Heusler Pd$_2$MnGe in No. 225 | r2SCAN | electrons per atom (filled shells, Ge 4p) 3.1 | band centre from the Fermi level (filled shells, Ge 4p) -4.06 eV
Ba$_4$PdPt$_3$ in No. 25 | r2SCAN | electrons per atom (filled shells, Ba 5p) 6.0 | band centre from the Fermi level (filled shells, Ba 5p) -13.39 eV | electrons per atom (filled shells, Pd 4d) 9.7 | band centre from the Fermi level (filled shells, Pd 4d) -2.20 eV | electrons per atom (filled shells, Pt 5d) 9.5 | band centre from the Fermi level (filled shells, Pt 5d) -2.19 eV
La2CuZn in P4/mmm | r2SCAN | electrons per atom (filled shells, La 5d) 2.5 | band centre from the Fermi level (filled shells, La 5d) -1.72 eV | electrons per atom (filled shells, La 4f) 0.2 | band centre from the Fermi level (filled shells, La 4f) -1.17 eV | electrons per atom (filled shells, Cu 3d) 9.7 | band centre from the Fermi level (filled shells, Cu 3d) -2.89 eV
Pd5CuAs in P4/mmm | r2SCAN | electrons per atom (filled shells, Pd 4d) 9.3 | band centre from the Fermi level (filled shells, Pd 4d) -2.71 eV | electrons per atom (filled shells, Cu 3d) 9.8 | band centre from the Fermi level (filled shells, Cu 3d) -1.91 eV | electrons per atom (filled shells, As 4s) 1.6 | band centre from the Fermi level (filled shells, As 4s) -12.23 eV
Rb$_3$CePu$_2$S$_6$ in No. 12 | r²SCAN+rVV10 | electrons per atom (filled shells, Pu 5f) 5.3 | band centre from the valence band top (filled shells, Pu 5f) -1.14 eV | electrons per atom (filled shells, S 3p) 4.8 | band centre from the valence band top (filled shells, S 3p) -3.16 eV
L12 LiAl$_3$ | r2SCAN | electrons per atom (filled shells, Al 3p) 2.2 | band centre from the Fermi level (filled shells, Al 3p) -3.66 eV
Ba$_2$Fe$_2$AlF$_{11}$ in No. 145 | r²SCAN+U | electrons per atom (filled shells, F 2p) 5.7 | band centre from the valence band top (filled shells, F 2p) -5.00 eV
LaRh$_2$Sn$_4$ in No. 62 | r2SCAN | electrons per atom (filled shells, Sn 5s) 1.4 | band centre from the Fermi level (filled shells, Sn 5s) -7.69 eV | electrons per atom (filled shells, Sn 5p) 2.5 | band centre from the Fermi level (filled shells, Sn 5p) -3.30 eV
Pb$_3$Ga$_3$Ge$_2$SbO$_{14}$ in No. 150 | r2SCAN | electrons per atom (filled shells, Ga 4p) 0.8 | band centre from the valence band top (filled shells, Ga 4p) -3.96 eV | electrons per atom (filled shells, Ge 4s) 0.6 | band centre from the valence band top (filled shells, Ge 4s) -7.17 eV | electrons per atom (filled shells, Ge 4p) 1.0 | band centre from the valence band top (filled shells, Ge 4p) -4.23 eV
K$_4$Ge$_9$O$_{20}$ in No. 88 | r2SCAN | electrons per atom (filled shells, O 2p) 5.0 | band centre from the valence band top (filled shells, O 2p) -2.06 eV
K$_2$Ag$_2$TiTe$_4$ in No. 21 | r²SCAN+rVV10 | electrons per atom (filled shells, Te 5s) 1.8 | band centre from the valence band top (filled shells, Te 5s) -10.96 eV | electrons per atom (filled shells, Te 5p) 4.8 | band centre from the valence band top (filled shells, Te 5p) -2.34 eV
KThReN$_4$ in No. 11 | r2SCAN | electrons per atom (filled shells, Re 5d) 4.2 | band centre from the valence band top (filled shells, Re 5d) -3.89 eV | electrons per atom (filled shells, N 2p) 4.0 | band centre from the valence band top (filled shells, N 2p) -1.98 eV